Compound  Symmetry  Theory  DOS at the Fermi level (SOC included) [per eV per atom]  Cohesion energy calculated with SO coupling [eV per atom]
TaFe3  Fm-3m  r2SCAN  0.59  5.35